Simulation summary

formula	theory	remark	result
Fm-3m Pd(100) on I4/mmm Ba3In2O6(001)	r²SCAN+rVV10 with HSE06 band edges	this method failed a lab check: a barrier's change between two metals on one substrate	n-type barrier height 0.0879 eV; p-type barrier height 2.03 eV
RuAl (110) on top of Hf-terminated orthorhombic perovskite-type SrHfO3 (010)	r²SCAN+rVV10 with HSE06 band edges	-	n-type barrier height 2.39 eV
NiSb on a diamond (001) substrate	r²SCAN with HSE06 band edges	this method failed its lab check	n-type barrier height 4.60 eV; p-type barrier height 0.69 eV
P6/mmm YCo5(10-10) on I-42m Ag2BaGeS4(110)	r²SCAN+rVV10 with HSE06 band edges	this method failed a lab check: a barrier's change between two metals on one substrate	n-type barrier height 0.20 eV; p-type barrier height 1.43 eV